Calculated properties

r²SCAN+rVV10 gives NaSnP (P63mc) a K/G of 1.56, a P-wave velocity VP of 4.18 km s⁻¹, a shear wave velocity of 2.46 km s⁻¹, a Debye velocity of 2.72 km s⁻¹, a TD of 277 K and a minimum lattice thermal conductivity of 0.59 W/m·K. r²SCAN predicts that the (001) surface of CaNbO3 (Pnma, No. 62) has a work function Φ of 2.81 eV.